Simulation summary

DFT-r2SCAN run on CuAg7 [P4/mmm] (remark: metallic, and in good metals electrons carry most of the heat) finished: B/G = 3.58, longitudinal acoustic velocity = 3.81 km s⁻¹, transverse sound velocity = 1.72 km s⁻¹, Debye velocity = 1.94 km s⁻¹, Debye temperature = 226 K, amorphous limit of the lattice thermal conductivity = 0.62 W/m-K
HSE06 with spin–orbit coupling run on Al2SnO5 [Cmcm, orthorhombic], negative charge carriers (e⁻) finished: Seebeck coefficient (1e+18 cm⁻³ doping, 300 K) = -376 μV/K, Seebeck coefficient (1e+19 cm⁻³ doping, 300 K) = -188 μV/K, Seebeck coefficient (1e+20 cm⁻³ doping, 300 K) = -57 μV/K